DFT results

Calculations on Ge4SSeTe2 [R3m, No. 160] with HSE03 yield an electron effective mass of 0.24 m_0.
With r²SCAN, we obtain for AgMnTeO6 [P-31c, No. 163] a d ln μ/d ln V of the magnetic moment μ of 0.11 and a bulk modulus of 111 GPa.